1. YbPtSn [P-62m]: DFT-r2SCAN average Bader volume per Yb atom 15.6 Å^3, average Bader volume per Pt atom 26.6 Å^3, average Bader volume per Sn atom 22.4 Å^3
2. Rh3SnH [Pm-3m]: DFT-r2SCAN average Bader volume per Rh atom 15.1 Å^3, average Bader volume per Sn atom 14.5 Å^3, average Bader volume per H atom 2.6 Å^3
3. BaSrSiS4 [P21/m]: r²SCAN+rVV10 average Bader volume per Ba atom 26.9 Å^3, average Bader volume per Sr atom 18.6 Å^3, average Bader volume per Si atom 5.4 Å^3, average Bader volume per S atom 31.8 Å^3
4. Zr2CoRhAs2 [Pm]: DFT-r2SCAN average Bader volume per Zr atom 14.0 Å^3, average Bader volume per Co atom 14.3 Å^3, average Bader volume per Rh atom 19.3 Å^3, average Bader volume per As atom 21.7 Å^3
5. C14H14O3 [P-1]: r²SCAN+rVV10 average Bader volume per C atom 9.2 Å^3, average Bader volume per H atom 5.6 Å^3, average Bader volume per O atom 16.1 Å^3
6. Zr3NiIrAuAl3 [P-6]: DFT-r2SCAN average Bader volume per Zr atom 13.9 Å^3, average Bader volume per Ni atom 25.1 Å^3, average Bader volume per Ir atom 29.2 Å^3, average Bader volume per Au atom 29.0 Å^3, average Bader volume per Al atom 10.2 Å^3
7. Zr2NiZn [P4/mmm]: DFT-r2SCAN average Bader volume per Zr atom 15.7 Å^3, average Bader volume per Ni atom 18.7 Å^3, average Bader volume per Zn atom 19.5 Å^3
8. NpIr2P2 [P4/nmm]: DFT-r2SCAN average Bader volume per Np atom 18.8 Å^3, average Bader volume per Ir atom 17.8 Å^3, average Bader volume per P atom 13.6 Å^3
9. La2NiSnO6 [R-3]: r²SCAN+U average Bader volume per La atom 18.0 Å^3, average Bader volume per Ni atom 8.5 Å^3, average Bader volume per Sn atom 9.3 Å^3, average Bader volume per O atom 12.4 Å^3
10. CaPbInCl5 [C2/c]: r²SCAN+rVV10 average Bader volume per Ca atom 13.4 Å^3, average Bader volume per Pb atom 24.7 Å^3, average Bader volume per In atom 32.9 Å^3, average Bader volume per Cl atom 33.8 Å^3
11. Ti4GaAl [P4/mmm]: DFT-r2SCAN average Bader volume per Ga atom 20.8 Å^3, average Bader volume per Al atom 21.0 Å^3
12. Pd2Si [R-3m]: DFT-r2SCAN average Bader volume per Pd atom 16.7 Å^3, average Bader volume per Si atom 11.0 Å^3